{"formula": "GaOPZn", "sg": "P2₁, no. 4", "xc": "r²SCAN+rVV10", "ΔEf [eV atom⁻¹]": -1.05}
{"formula": "BiHfSe", "sg": "C2/m, no. 12", "xc": "r²SCAN+rVV10", "N_6s(EF) of Bi in states/(eV·Bi atom)": 0.021, "N_6p(EF) of Bi in states/(eV·Bi atom)": 0.26, "N_5d(EF) of Hf in states/(eV·Hf atom)": 0.39, "N_4p(EF) of Se in states/(eV·Se atom)": 0.067}